Simulation summary

* NaFe₂Cl₈ in C2/m: r2SCAN+U+rVV10 average Bader volume of Na 9.2 Å3, average Bader volume of Fe 11.2 Å3, average Bader volume of Cl 34.0 Å3
* GdCrVO₆ in Cc: r2SCAN+U average Bader volume of Gd 14.8 Å3, average Bader volume of Cr 6.7 Å3, average Bader volume of V 6.2 Å3, average Bader volume of O 13.0 Å3
* U₄Os₇Be₆ in Im3̄m: r²SCAN volume per atom 15 Å³/atom
* Nb₂AgS₄ homobilayer: r2SCAN+rVV10 (remark: this method failed a lab check: work of separation) work of adhesion 0.400 J m-2
* Rh₂Pd₂Pt in Cmcm: r²SCAN shear elastic modulus 89.6 GPa, Young's modulus 238 GPa, Poisson's ratio (μ) 0.33, calculated density 14 g/cm3, bulk modulus of elasticity 233 GPa, A_U 0.27
* Ca₂AlSn₂ in C2/m: r²SCAN C44 19.3 GPa, C55 26.4 GPa, C66 14.2 GPa, C15 -1.4 GPa, C25 3.4 GPa, C35 -1.3 GPa
* Cs₃SbSe₃ in P2₁3: r2SCAN+rVV10 theoretical minimum direct band gap with spin-orbit coupling 2.51 eV
* amorphous Al₀.₅₈B₀.₂₈P₀.₁₄O₁.₆₄: r2SCAN with HSE06's shift (remark: a learned potential made the glass) theoretical Tauc gap 6.534 eV, optical constant n at 633 nm 1.553